First-principles data

We ran r2SCAN+rVV10 on AuBi$_{2}$Sb$_{2}$ in C2/m and found that its density of states at the Fermi level with spin-orbit coupling is 0.48 per eV per atom.

When pyrite-type GeN2 in Pa-3 (-3% uniaxial strain along [111]) is calculated with TASK, the absorption edge at α = 10 μm⁻¹ is 4.888 eV, the optical reflectance for 589 nm light is 17.51 %, the index of refraction n for 589 nm light is 2.439, the optical extinction coefficient at a wavelength of 589 nm is 0.000, the index of refraction n for 193 nm light is 3.167 and the optical extinction coefficient at a wavelength of 193 nm is 0.507.

We ran r2SCAN on the (101̄1) Co₁₂NdB₆ surface in R3̄m (terminated by half a layer of Nd, with 2 Co beneath) and found that its surface energy is 2.53 J m⁻².

When C$_{11}$H$_{6}$F$_{5}$NO$_{2}$ in P$\bar{1}$ is calculated with r2SCAN+rVV10, the ΔE$_{hull}$ is 263 meV/atom, the cohesive energy is 5.18 eV/atom and the density is 1.83 g cm⁻³.